DFT results

MnAlTeO6 (C2/c)
functional: r2SCAN+U shifted to the HSE06 gap
long-wavelength index of refraction: 2.11
high-frequency dielectric constant: 4.45
n at 589 nm: 2.27
Δn(λ → ∞): 0.036
Δn(589 nm): 0.092
absorption threshold for vertical transitions at α = 1 μm⁻¹: 2.45 eV

Zn$_{8}$Au$_{3}$Ag$_{2}$ (No. 12)
functional: r²SCAN
ħω_p (intraband, unscreened): 7.04 eV
minimum Drude plasma frequency over polarization directions: 5.89 eV
ħω of the lowest plasmon: 10.96 eV
localized surface plasmon resonance quality factor −ε$_{1}$/ε$_{2}$ at 633 nm: 1.3
solar absorptance α$_{s}$ (opaque): 21 %
fraction of daylight transmitted by a 10-nm-thick film: 23 %